Simulation summary

With HSE, we obtain for NiRu5 in P-6m2 a volume of the conventional unit cell (Z = 1) of 77.08 Å³ and a volume per atom of 12.85 Å³.

Calculations on BrHILi in Pm with PET-MAD-S 1.6 (machine-learned potential) yield a cell volume of 115.7 Å³ and a number of formula units Z of 1.

Calculations on CdMgO4Zn2 in Amm2 with MACE-MPA-0 (machine-learned potential) yield a unit cell volume of 225.1 Å³ and a number of formula units Z of 2.

With HSE, we obtain for Co2Ni6Pd in C2/m (remark: doubtful: the cell isn't fully relaxed) a unit cell volume (18 atoms) of 214.4 Å³ and a volume per atom of 11.91 Å³.

With GGA-PBE, we obtain for N5Nb3 in Cmcm a volume of the conventional unit cell of 414.8 Å³ and a number of formula units Z of 4.

With r²SCAN+rVV10, we obtain for CEuN2 in R-3m a cell volume (hexagonal axes) of 195.2 Å³, a number of atoms in the cell of 12 and a volume per atom of 16.27 Å³.

With r²SCAN, we obtain for B1 BaS a conventional cell volume (8 atoms) of 265.4 Å³.

Calculations on AlPSe2Te2 in P1 with GGA-PBEsol yield a unit cell volume of 169.8 Å³ and a number of atoms in the cell of 6.

Calculations on Cu9LiPd2 in P-3m1 with LDA yield a unit cell volume (12 atoms) of 138.2 Å³ and a volume per atom of 11.52 Å³.

Calculations on Nb3Zr in P4/nmm with GGA-PBEsol yield a unit-cell volume of 149.2 Å³ and a number of formula units Z of 2.

Calculations on AuBi3Ni in P63mc with r²SCAN+rVV10 yield a cell volume V (10 atoms) of 244.0 Å³ and a volume per atom of 24.40 Å³.

With MACE-MPA-0 (machine-learned potential), we obtain for HfO2 in P42/nmc a unit cell volume (Z = 2) of 67.51 Å³.